Computed values

Formula & Symmetry & Method & Result \\
\hline
Ba$_3$PbSn$_2$O$_9$ & No. 164 & r2SCAN & cell volume (15 atoms) 219.5 Å³ \\
K2TeO4 & I4/mmm & HSE06 & cell volume (14 atoms) 209.1 Å³ \\
Re$_3$BeAlSi$_4$ & No. 1 & r2SCAN & cell volume (9 atoms) 113.9 Å³; volume per atom 12.65 Å³ \\
GeInSbTe$_4$ & No. 8 & rev-vdW-DF2 & cell volume (28 atoms) 866.0 Å³ \\